Calculated properties

SrTeO<sub>3</sub> (P2<sub>1</sub>/c, no. 14) was studied in r²SCAN, where its E<sub>f</sub> equals -2.11 eV/atom.
Within optB88-vdW, C40 TaSi<sub>2</sub> is found to have an E<sub>f</sub> of -0.34 eV/atom. Experimentally, it has a formation enthalpy of -119.2 kJ/mol (hexagonal).